DFT results

With r2SCAN, we obtain for SrAg2RuF8 [P2/m] a C46 of -3.9 GPa.

Calculations on Y2Ni4GeP3 [P-4m2, no. 115] with r2SCAN yield a C11 of 214 GPa, a C12 of 104 GPa, a C13 of 125 GPa, a C33 of 216 GPa, a C44 of 71.7 GPa and a C66 of 64.0 GPa.

Calculations on BaPd2SnBi [P2_1/m, no. 11] with r2SCAN+rVV10 yield a C44 of 16.9 GPa, a C55 of 26.5 GPa, a C66 of 16.1 GPa, a C15 of 3.1 GPa and a C25 of -8.5 GPa.

With r2SCAN, we obtain for Hf3NiPd2Al3 [P-62m, no. 189] a C11 of 253 GPa, a C12 of 92.8 GPa, a C13 of 126 GPa, a C33 of 207 GPa and a C44 of 103 GPa.

Calculations on CaCu4Si2 [Cmmm, no. 65] with r2SCAN yield a C11 of 205 GPa, a C12 of 90.0 GPa, a C13 of 27.2 GPa, a C22 of 175 GPa, a C23 of 86.9 GPa and a C33 of 199 GPa.

With r2SCAN, we obtain for Sr2Ni3ZnGe4 [P-4m2] a C11 of 161 GPa, a C12 of 39.8 GPa, a C13 of 67.0 GPa, a C33 of 141 GPa, a C44 of 57.6 GPa and a C66 of 33.1 GPa.

With r2SCAN, we obtain for Sr2ZnMoN4 [Pmmn, no. 59] (remark: elastically unstable) a C11 of 186 GPa, a C12 of 47.0 GPa, a C13 of 56.3 GPa, a C22 of 182 GPa, a C23 of 78.0 GPa and a C33 of 191 GPa.

Calculations on Na2CaP2S6·8H2O [C2/c, no. 15] with r2SCAN+rVV10 yield a C46 of 4.9 GPa.

Calculations on BaAgZnF7 [P2_1/c, no. 14] with r2SCAN yield a C46 of -6.5 GPa.

Calculations on Y5Rh2Zn [I4/mcm, no. 140] with r2SCAN yield a C11 of 89.4 GPa, a C12 of 59.0 GPa, a C13 of 52.3 GPa, a C33 of 71.1 GPa, a C44 of 24.7 GPa and a C66 of 28.2 GPa.

Calculations on Y2Ni2SiC [Immm, no. 71] with r2SCAN yield a C44 of 19.3 GPa, a C55 of 35.9 GPa and a C66 of 64.7 GPa.

Calculations on Sr2FeIr [R3m, no. 160] with r2SCAN+rVV10 yield a C11 of 85.4 GPa, a C12 of 36.7 GPa, a C13 of 10.0 GPa, a C33 of 33.2 GPa, a C44 of 4.5 GPa and a C14 of 1.5 GPa.

With r2SCAN, we obtain for Sc3AsS2 [P-3m1, no. 164] a C11 of 175 GPa, a C12 of 53.5 GPa, a C13 of 69.2 GPa, a C33 of 160 GPa, a C44 of 80.1 GPa and a C14 of 25.1 GPa.

Calculations on Cu2PO4 [P-1, no. 2] with r2SCAN yield a C11 of 274 GPa, a C12 of 67.5 GPa, a C13 of 43.5 GPa, a C22 of 132 GPa, a C23 of 49.1 GPa and a C33 of 123 GPa.

With r2SCAN, we obtain for Sc3Ga5 [Pnma, no. 62] a C44 of 49.9 GPa, a C55 of 39.8 GPa and a C66 of 38.4 GPa.

Calculations on Y2Cr4Ga3C3 [C2/c, no. 15] with r2SCAN yield a C46 of -0.1 GPa.